When rhombohedral La6O12Pt (R-3, rhombohedral) is calculated with hybrid DFT (HSE06), the ion-clamped dielectric constant is 5.47, the refractive index is 2.34, the n_max − n_min is 0.114, the reflectance in the transparent region below the gap is 0.161 and the electronic polarizability volume is 43.6 Å³ per formula unit.
We ran hybrid DFT (HSE06) on orthorhombic Ag3NbS2Se2 (Cmm2, orthorhombic) and found that its ion-clamped dielectric constant is 4.85, its refractive index is 2.20, its n_max − n_min is 0.018, its reflectance in the transparent region below the gap is 0.141 and its electronic polarizability volume is 29.7 Å³ per formula unit.
When hexagonal GaLuO3 (P63/mmc, hexagonal) is calculated with hybrid DFT (HSE06), the ion-clamped dielectric constant is 3.72, the refractive index is 1.93, the n_max − n_min is 0.018, the reflectance in the transparent region below the gap is 0.100 and the electronic polarizability volume is 6.76 Å³ per formula unit.
When ScAlN2 (Pmc21) is calculated with DFT (r2SCAN), the ion-clamped dielectric constant is 5.37, the ionic dielectric constant ε_ion is 6.52, the refractive index is 2.32, the n_max − n_min is 0.081, the reflectance in the transparent region below the gap is 0.158 and the electronic polarizability volume is 6.88 Å³ per formula unit.
When orthorhombic lanthanum hafnium oxynitride (I212121, orthorhombic) is calculated with hybrid DFT (HSE06), the ion-clamped dielectric constant is 5.41, the refractive index is 2.33, the n_max − n_min is 0.128, the reflectance in the transparent region below the gap is 0.159 and the electronic polarizability volume is 9.89 Å³ per formula unit.
We ran hybrid DFT (HSE06) on rhombohedral Li16N8Nb2O (R-3, rhombohedral) and found that its ion-clamped dielectric constant is 4.34, its refractive index is 2.08, its n_max − n_min is 0.016, its reflectance in the transparent region below the gap is 0.123 and its electronic polarizability volume is 32.4 Å³ per formula unit.
We ran PBEsol+U on rhombohedral O8Pd4Sr (R-3m, rhombohedral) and found that its ion-clamped dielectric constant is 6.47, its ionic dielectric constant ε_ion is 3.83, its refractive index is 2.54, its n_max − n_min is 1.080, its reflectance in the transparent region below the gap is 0.190 and its electronic polarizability volume is 30.2 Å³ per formula unit.
We ran PBEsol+U, on the structure from r2SCAN+U on tetragonal Be15CrO16 (P-4m2, tetragonal) and found that its ion-clamped dielectric constant is 3.50.
When NaUO2(BO3) (Pbcm) is calculated with hybrid DFT (HSE06), the ion-clamped dielectric constant is 3.06, the refractive index is 1.75, the n_max − n_min is 0.162, the reflectance in the transparent region below the gap is 0.074 and the electronic polarizability volume is 10.4 Å³ per formula unit.
We ran DFT (r2SCAN) on Nd3CuSnS7 (P63) and found that its ion-clamped dielectric constant is 7.03, its ionic dielectric constant ε_ion is 7.98, its refractive index is 2.65, its n_max − n_min is 0.055, its reflectance in the transparent region below the gap is 0.204 and its electronic polarizability volume is 43.7 Å³ per formula unit.
When tetragonal Cu2O4Sr (I41/a, tetragonal) is calculated with hybrid DFT (HSE06), the ion-clamped dielectric constant is 6.24, the refractive index is 2.50, the n_max − n_min is 0.598, the reflectance in the transparent region below the gap is 0.183 and the electronic polarizability volume is 12.7 Å³ per formula unit.
When rock-salt magnesium sulfide is calculated with PBE0, the ion-clamped dielectric constant is 4.90. In the lab, it shows an electronic permittivity of 5.11 (rock-salt).
When hexagonal scandium fluoride (P6/mmm, hexagonal) is calculated with hybrid DFT (HSE06), the ion-clamped dielectric constant is 1.91, the refractive index is 1.38, the n_max − n_min is 0.008, the reflectance in the transparent region below the gap is 0.026 and the electronic polarizability volume is 3.98 Å³ per formula unit. Experiment gives ScF3 (Pm-3m) a refractive index of 1.401 (at 589 nm).
When AgCuCdSiS4 (I-4) is calculated with DFT (r2SCAN), the ion-clamped dielectric constant is 6.46, the ionic dielectric constant ε_ion is 3.01, the refractive index is 2.54, the n_max − n_min is 0.007, the reflectance in the transparent region below the gap is 0.189 and the electronic polarizability volume is 25.3 Å³ per formula unit.
When zircon-type samarium arsenate is calculated with DFT (r2SCAN), the ion-clamped dielectric constant is 3.36, the ionic dielectric constant ε_ion is 5.73, the refractive index is 1.83, the n_max − n_min is 0.112, the reflectance in the transparent region below the gap is 0.086 and the electronic polarizability volume is 8.70 Å³ per formula unit.
When Ba2Hf7O16 (R-3) is calculated with DFT (r2SCAN), the ion-clamped dielectric constant is 4.36, the ionic dielectric constant ε_ion is 15.2, the refractive index is 2.09, the n_max − n_min is 0.043, the reflectance in the transparent region below the gap is 0.124 and the electronic polarizability volume is 40.8 Å³ per formula unit.